Simulation summary

Pt1 Sn1 (Pm-3m) | r²SCAN+rVV10 | mass density: 14.13 g/cm^3 | crystal binding energy relative to isolated atoms: 4.98 eV/atom | DOS at E<sub>F</sub>: 0.464 per eV per atom [experimental value: Pt1 Sn1 (niggliite, nickeline group, P63/mmc): density = 13.18 g/cm³]